La2CoC4 [Ibam] / r2SCAN / number of 5d electrons per lanthanum atom in filled states 1.8 / DOS-weighted average of E − E$_F$ over occupied La 5d states -3.31 eV / number of 4f electrons per lanthanum atom in filled states 0.2 / DOS-weighted average of E − E$_F$ over occupied La 4f states -2.44 eV / number of 3d electrons per cobalt atom in filled states 7.7 / DOS-weighted average of E − E$_F$ over occupied Co 3d states -2.17 eV
LiYbCu2P2 [P-3m1] / r2SCAN / net magnetic moment μ 0.0 μB per atom